formula  space group  theory  result
RbAlTi2O6  C2/c  r2SCAN shifted to the HSE06 gap  n (λ = 589 nm, E at 34° to c) 1.81; n_b(589 nm) 1.87; refractive index at 589 nm in a direction 55° from the a axis 1.88
Mg30MnCrO32  P4/mmm  r2SCAN+U  convex hull distance ΔE_hull 24 meV per atom; density 3.72 g/cm3